DFT results

α-alane (aluminum hydride); PBEsol; Hill shear modulus: 47.31 GPa; Young's modulus (Voigt–Reuss–Hill average): 99.90 GPa; elastic stiffness constant C11: 86.80 GPa; elastic stiffness constant C12: -9.53 GPa; elastic stiffness constant C13: 19.25 GPa
cubic IrPdBe₂ (Fm-3m, cubic); r²SCAN; cell volume per atom: 10.9 Å^3/atom
CsTl(NO3)2 (P-6m2); HSE06; theoretical energy band gap: 4.53 eV
hexagonal WMoS₂Se₂ (P-6m2, hexagonal), -1.5% equibiaxial strain in (0001); PBE+D3(BJ); static dielectric constant κ: 13.3
cubic La₈Pt (Fm-3m, cubic); r²SCAN; volumetric mass density: 6.39 g/cm3; cohesive energy E_c: 4.35 eV/atom; electronic DOS g(E_F): 1.338 per eV per atom
cubic ScRu₂In (Fm-3m, cubic); r²SCAN; max. atomic moment: 0.19 μB; net magnetization: 0.07 T; absolute spin polarisation at the Fermi level: 19 %; FM stabilisation energy against the most favourable competing order: 1 meV per magnetic atom
hexagonal lanthanum oxysulfide, pressurized to 16 GPa; PBEsol; harmonic mean of the directional hole effective masses: 1.585 m_0; Hill shear modulus: 63.11 GPa; Young's modulus (Voigt–Reuss–Hill average): 169.0 GPa; elastic stiffness constant C11: 255.0 GPa; elastic stiffness constant C12: 152.8 GPa
K4Pt3O8 (R-3m); r²SCAN; volumetric mass density: 7.02 g/cm3; cohesive energy E_c: 3.87 eV/atom
monoclinic FeTaV₂O₈ (P2/m, monoclinic); r²SCAN+U (remark: the magnetic order is undecided); max. atomic moment: 3.98 μB; net magnetization: 0.28 T; FM stabilisation energy against the most favourable competing order: -12 meV per magnetic atom
dolomite CaMgC2O6 (R-3), at 12 GPa; PBEsol; ΔV/V_0: -9.851 %
rock-salt SnTe (Fm-3m); PBE; Hill shear modulus: 27.73 GPa; Young's modulus (Voigt–Reuss–Hill average): 68.09 GPa; elastic stiffness constant C11: 116.9 GPa; elastic stiffness constant C12: 4.02 GPa; elastic stiffness constant C44: 16.49 GPa; frequency of the highest optical mode at Γ in the computed cell: 71.85 cm⁻¹; vs expt.: shear modulus = 19.7 GPa (ultrasonic pulse echo), Young's modulus = 51.2 GPa (ultrasonic pulse echo), C11 = 112.5 GPa (298 K), C12 = 2.1 GPa (298 K), C44 = 11.72 GPa (298 K)
tetragonal InGaSiS₄ (I-4, tetragonal); r²SCAN; cell volume per atom: 25.8 Å^3/atom